Computed values

Task: estimate the r²SCAN+U shifted to the HSE06 gap result for Mo1 O4 Ta1 in No. 109.
Answer: refractive index at 589 nm (across c) 2.47 and refractive index at 589 nm (along c) 3.98

Task: estimate the r²SCAN+U shifted to the HSE06 gap result for magnetoplumbite-type SrFe$_{12}$O$_{19}$.
Answer: refractive index at 589 nm (across c) 2.44 and refractive index at 589 nm (along c) 2.35

Q: What does r²SCAN shifted to the HSE06 gap give for C2 O6 Th1 in No. 15?
A: The refractive index at 589 nm (at 3° from c) is 1.71, the refractive index at 589 nm (along b) is 1.80 and the refractive index at 589 nm (nearly perpendicular to the bc plane) is 1.86.

Task: estimate the r²SCAN shifted to the HSE06 gap result for Ge1 Li4 O6 Ru1 in No. 5.
Answer: refractive index at 589 nm (at 5° from a) 2.01, refractive index at 589 nm (along b) 2.08 and refractive index at 589 nm (nearly perpendicular to the ab plane) 2.02

Q: What does r²SCAN+rVV10 shifted to the HSE06 gap give for As2 Ba1 Si2 in No. 105?
A: The refractive index at 589 nm (across c) is 4.21 and the refractive index at 589 nm (along c) is 3.70.

Q: What does r²SCAN+U+rVV10 shifted to the HSE06 gap give for Mn$_4$(C$_2$O$_4$)(PO$_4$)$_2$·2H$_2$O in No. 14?
A: The refractive index at 589 nm (along b) is 1.59, the refractive index at 589 nm (at 32° from a) is 1.63 and the refractive index at 589 nm (at 58° from c) is 1.70.

Task: estimate the r²SCAN shifted to the HSE06 gap+SOC result for O1 Rb5 Tl3 in No. 63.
Answer: refractive index at 589 nm (along a) 2.82, refractive index at 589 nm (along b) 2.38 and refractive index at 589 nm (along c) 2.52

Q: What does r²SCAN+rVV10 shifted to the HSE06 gap give for Rb3K3PuBr8 in R-3m?
A: The refractive index at 589 nm (across c) is 1.84 and the refractive index at 589 nm (along c) is 1.85.

Q: What does r²SCAN shifted to the HSE06 gap give for Al1 Ga2 O6 Sc1 in No. 15?
A: The refractive index at 589 nm (nearly perpendicular to the bc plane) is 1.84, the refractive index at 589 nm (along b) is 1.89 and the refractive index at 589 nm (at 4° from c) is 1.89.

Q: What does r²SCAN+rVV10 shifted to the HSE06 gap give for NaPb2ICl4 in C2/m?
A: The refractive index at 589 nm (at 23° from c) is 2.13, the refractive index at 589 nm (along b) is 2.36 and the refractive index at 589 nm (at 44° from a) is 2.44.

Task: estimate the r²SCAN shifted to the HSE06 gap result for Cu2 Li2 S4 Zr1 in No. 12.
Answer: refractive index at 589 nm (nearly perpendicular to the ab plane) 2.81, refractive index at 589 nm (along b) 3.11 and refractive index at 589 nm (at 6° from a) 3.58

Q: What does r²SCAN shifted to the HSE06 gap give for Ag2 Ba1 Ge1 S4 in No. 121?
A: The refractive index at 589 nm (across c) is 2.63 and the refractive index at 589 nm (along c) is 2.41.

Task: estimate the r²SCAN shifted to the HSE06 gap result for Ba2 F8 Np1 Tl1 in No. 119.
Answer: refractive index at 589 nm (across c) 1.63 and refractive index at 589 nm (along c) 1.62

Q: What does r²SCAN shifted to the HSE06 gap give for RbH4Cl in Pmmn?
A: The refractive index at 589 nm (along a) is 1.48, the refractive index at 589 nm (along b) is 1.50 and the refractive index at 589 nm (along c) is 1.52.

Q: What does r²SCAN+rVV10 shifted to the HSE06 gap give for ordered CdTe$_{0.5}$Se$_{0.5}$ in No. 160?
A: The refractive index at 589 nm (across c) is 2.76 and the refractive index at 589 nm (along c) is 2.81.

Task: estimate the r²SCAN shifted to the HSE06 gap result for Ba1 N4 Sm1 Tc1 in No. 11.
Answer: refractive index at 589 nm (along b) 2.57, refractive index at 589 nm (nearly perpendicular to the ab plane) 2.61 and refractive index at 589 nm (at 5° from a) 2.73

Q: What does r²SCAN shifted to the HSE06 gap give for Au1 F4 Na1 in No. 140?
A: The refractive index at 589 nm (across c) is 1.61 and the refractive index at 589 nm (along c) is 1.73.

Q: What does r²SCAN+rVV10 shifted to the HSE06 gap give for Ge1 O1 Rb2 Se2 in No. 12?
A: The refractive index at 589 nm (along b) is 1.81, the refractive index at 589 nm (at 59° from c) is 1.94 and the refractive index at 589 nm (at 18° from a) is 2.14.

Task: estimate the r²SCAN+U shifted to the HSE06 gap result for Ni1 O6 Pb1 Si2 in No. 15.
Answer: refractive index at 589 nm (at 28° from a) 1.88, refractive index at 589 nm (along b) 1.91 and refractive index at 589 nm (at 43° from c) 1.95

Q: What does r²SCAN+U shifted to the HSE06 gap give for Cr1 F6 U1 in No. 12?
A: The refractive index at 589 nm (along c) is 1.54, the refractive index at 589 nm (along b) is 1.54 and the refractive index at 589 nm (perpendicular to the bc plane) is 2.83.

Task: estimate the r²SCAN shifted to the HSE06 gap result for Ce2H4S in R-3m.
Answer: refractive index at 589 nm (across c) 2.51 and refractive index at 589 nm (along c) 2.47

Task: estimate the r²SCAN+rVV10 shifted to the HSE06 gap result for gamma-NH$_4$Br in No. 129.
Answer: refractive index at 589 nm (across c) 1.76 and refractive index at 589 nm (along c) 1.74
In experiments on NH4Br (solid, Pm-3m), the refractive index is 1.712 (at 589 nm, cubic) and the refractive index is 1.711 (single crystal, at 589.3 nm, 300 K).

Task: estimate the r²SCAN shifted to the HSE06 gap result for Tl2Sn2Si2O7 in P-3m1.
Answer: refractive index at 589 nm (across c) 2.21 and refractive index at 589 nm (along c) 2.10

Q: What does r²SCAN+rVV10 shifted to the HSE06 gap give for C$_{18}$H$_{11}$BF$_2$N$_2$O$_2$ in No. 4?
A: The refractive index at 589 nm (at 24° from a) is 1.62, the refractive index at 589 nm (along b) is 2.78 and the refractive index at 589 nm (at 28° from c) is 2.81.

Task: estimate the r²SCAN+U+rVV10 shifted to the HSE06 gap result for Mo3N2Cl11 in Pca21.
Answer: refractive index at 589 nm (along a) 2.55, refractive index at 589 nm (along b) 2.62 and refractive index at 589 nm (along c) 2.62

Q: What does r²SCAN shifted to the HSE06 gap+SOC give for K1 Na1 Po1 in No. 62?
A: The refractive index at 589 nm (along a) is 2.51, the refractive index at 589 nm (along b) is 2.53 and the refractive index at 589 nm (along c) is 2.60.

Task: estimate the r²SCAN+rVV10 shifted to the HSE06 gap result for PbTe in Cmcm.
Answer: refractive index at 589 nm (along a) 8.22, refractive index at 589 nm (along b) 5.52 and refractive index at 589 nm (along c) 7.78
Experiment gives PbTe (Fm-3m) a refractive index of 5.5 (infrared) and a refractive index of 5.5 (at 10600 nm, 298 K).

Q: What does r²SCAN shifted to the HSE06 gap+SOC give for LiAuS in Fddd?
A: The refractive index at 589 nm (along a) is 2.85, the refractive index at 589 nm (along b) is 2.87 and the refractive index at 589 nm (along c) is 2.73.

Q: What does r²SCAN+rVV10 shifted to the HSE06 gap give for As1 Ge3 P2 in No. 12?
A: The refractive index at 589 nm (nearly perpendicular to the bc plane) is 3.76, the refractive index at 589 nm (along b) is 3.93 and the refractive index at 589 nm (at 3° from c) is 4.14.

Task: estimate the r²SCAN+rVV10 shifted to the HSE06 gap result for C$_{10}$H$_{18}$Cl$_3$N$_2$O$_5$Tb in No. 2.
Answer: refractive index at 589 nm (at 26° from a) 1.60, refractive index at 589 nm (at 25° from c) 1.81 and refractive index at 589 nm (at 13° from b) 1.95

Task: estimate the r²SCAN shifted to the HSE06 gap result for Cs2 O6 Pt1 Se2 in No. 12.
Answer: refractive index at 589 nm (nearly perpendicular to the ab plane) 1.78, refractive index at 589 nm (at 6° from a) 1.82 and refractive index at 589 nm (along b) 1.96

Task: estimate the r²SCAN shifted to the HSE06 gap+SOC result for Ac1 K1 Te2 in No. 166.
Answer: refractive index at 589 nm (across c) 2.62 and refractive index at 589 nm (along c) 2.43